[r2SCAN + SOC] NaHgCl₃ (Pnma), electrons: peak τ-scaled power factor σS²/τ at 300 K = 3.2 ×10¹⁰ W/(m K² s), peak τ-scaled power factor σS²/τ at 600 K = 7.9 ×10¹⁰ W/(m K² s), peak τ-scaled power factor σS²/τ at 900 K = 12 ×10¹⁰ W/(m K² s)
[r2SCAN + SOC] y-Y₂Si₂O₇, holes (remark: The holes are so heavy that they may hop rather than move in bands, which the calculation assumes): peak τ-scaled power factor σS²/τ at 300 K = 9.6 ×10¹⁰ W/(m K² s), peak τ-scaled power factor σS²/τ at 600 K = 14 ×10¹⁰ W/(m K² s), peak τ-scaled power factor σS²/τ at 900 K = 15 ×10¹⁰ W/(m K² s)
[r2SCAN + SOC] BaYCuS₃ (Cmcm), electrons: peak τ-scaled power factor σS²/τ at 300 K = 3.8 ×10¹⁰ W/(m K² s), peak τ-scaled power factor σS²/τ at 600 K = 11 ×10¹⁰ W/(m K² s), peak τ-scaled power factor σS²/τ at 900 K = 19 ×10¹⁰ W/(m K² s)
[r2SCAN + SOC] Ca₂Sb₂O₇ (Imma), electrons: peak τ-scaled power factor σS²/τ at 300 K = 2.4 ×10¹⁰ W/(m K² s), peak τ-scaled power factor σS²/τ at 600 K = 6.7 ×10¹⁰ W/(m K² s), peak τ-scaled power factor σS²/τ at 900 K = 12 ×10¹⁰ W/(m K² s)